Computed values

## Rb8Sb2Se in Immm
r2SCAN+rVV10 results
hydrostatic pressure coefficient of the energy gap: 133 meV/GPa
calculated band-gap deformation potential dE_g/d ln V: -1.74 eV
calculated hydrostatic deformation potential of the lowest direct gap (dE/d ln V): -2.30 eV
modulus of hydrostatic compression: 13.1 GPa

## tetragonal barium monogermanide (BaGe) in I41/amd, no. 141
r²SCAN results
λ_dip (reflectance): 540 nm
reflectance R(λ_dip): 38 %

## Y2Ir2Zn3 in C2/m
r²SCAN results
density of states at the Fermi level with spin-orbit coupling: 0.46 per eV per atom
cohesive energy per atom with spin-orbit coupling (SOC): 4.26 eV per atom

## tetragonal Zr2FePt3Si4 in P-4m2, no. 115
r²SCAN results
Zr 4d PDOS at E_F (states/eV/Zr atom): 0.35
Fe 3d PDOS at E_F (states/eV/Fe atom): 0.36
Pt 5d PDOS at E_F (states/eV/Pt atom): 0.075
Si 3p PDOS at E_F (states/eV/Si atom): 0.12

## trigonal gadolinium(III) hydride (GdH3) in P-3c1, no. 165, (10-11) face, terminated by 2 H, with H and Gd beneath, from the bulk band edges
HSE results
surface electron affinity (EA): 3.9 eV

## tetragonal Mg5RhCu4 in P4/mmm, no. 123, Al-on-Mg substitution (AlMg) (site 2 of 3), 1-in-20 replacement
GGA-PBEsol results
density of states within about 0.4 eV of the Fermi energy: 0.324 states/eV per atom

## non-crystalline Al0.61Hf0.34Si0.05O1.695
r2SCAN+rVV10 results
remark: a learned potential made the glass
material density: 5.732 g/cm3
E: 147.793 GPa
average cation coordination: 5.164
average bond length: 1.925 Å
formation energy: -3.386 eV per atom

## RuBe3 in Pmmn
r2SCAN, with independent particles results
film extinction coefficient at 193 nm: 1.93
film refractive index at 193 nm: 1.63
absorber thickness for OD = 3 at λ = 193 nm: 56 nm